{"formula": "Pb4Te2Br3Cl", "sg": "Cm", "xc": "r2SCAN+rVV10", "V/N [Å3/atom]": 34.2}
{"formula": "monoclinic Ca₂Mg₃H₁₀", "sg": "C2/m", "xc": "r2SCAN meta-GGA", "energy offset between the first and second valence bands [eV]": 0.29}